With GGA-PBEsol, we obtain for SnTe3 (space group P4/mmm) a conventional cell volume of 124.7 Å³ and a number of atoms in the cell of 4.